| compound | symmetry | method | result |
|---|---|---|---|
| TlAl3(BO3)4 | R32, #155 | r²SCAN+rVV10 | G 108 GPa; E 275 GPa |
| CsMnSe2 | C2/c, #15 | r²SCAN+rVV10 | G 7.2 GPa; E 18.8 GPa; Poisson's ratio σ 0.30; density ρ 4.46 g/cm3; bulk modulus −V(∂P/∂V) 15.1 GPa; universal elastic anisotropy index 1.4 |
| Y4AsTeSe2 | P2/m | r²SCAN+rVV10 | G 45.0 GPa; E 113 GPa; Poisson's ratio σ 0.26; density ρ 5.89 g/cm3; bulk modulus −V(∂P/∂V) 78.3 GPa; universal elastic anisotropy index 1.5 |
| ZrSnSe3 | Pnma, #62 | DFT (r2SCAN) | G 13 GPa; E 32 GPa |